With r²SCAN, we obtain for hexagonal WMnCo6 (P-6m2) a magnetic moment of 0.00 μB per formula unit. With HSE06+D3, we obtain for orthorhombic Cu3SbS3 (Pnma) a magnetic moment of 0.00 μB per formula unit. With r²SCAN, we obtain for orthorhombic HfZrCu (Fmmm) (remark: the magnetic order is undecided) a magnetic moment of 0.14 μB per formula unit. Calculations on hexagonal ScNi3 (P63/mmc) with r²SCAN yield a magnetic moment of 0.6 μB per formula unit.